| crystal | symmetry | theory | result |
|---|---|---|---|
| W3TiC4 | Cmm2 | PET-MAD-S 1.6 (machine-learned potential) | unit cell volume (16 atoms) 167.9 Å³ |
| tetragonal PbZrN2 | I-42d, no. 122 | HSE06 | unit cell volume 295.8 Å³; number of atoms in the cell 16; volume per atom 18.49 Å³ |